With DFT-PBEsol, we obtain for a (001) film of MgY2Se3 (about 9 Å thick (on the ordered crystal's own axes), with Dy for the outermost Y) a spin polarisation near the Fermi level of -86.01 % and a largest spin moment on one atom of 4.436 μB.
Calculations on AuFeY2 in P4/mmm, No. 123 with DFT-PBEsol yield a spin polarisation near the Fermi level of -29.92 %, a magnetocrystalline anisotropy per volume (positive for an easy axis) of -1.990 MJ/m³ and an orbital moment of the most magnetic element of 0.056 μB.
Calculations on ReNb2ZrS8 in P3m1, No. 156 with rVV10 yield a spin polarisation near the Fermi level of -6.86 %, a shear modulus (Hill average) of 19.38 GPa, a Young's modulus (Hill average) of 51.58 GPa, an elastic constant C11 of 145.3 GPa, an elastic constant C12 of 75.61 GPa and an elastic constant C13 of 9.74 GPa.
With HSE03, we obtain for AlCu4Ni2 in R3m, No. 160 (remark: doubtful) a spin polarisation near the Fermi level of -13.61 %.
Calculations on Al2CoRh2CrTi2 in P-4m2, No. 115 with DFT-PBEsol (remark: doubtful: the average over energy may be far from the value at the Fermi level itself, and can even change the other way) yield a spin polarisation near the Fermi level of -68.03 %.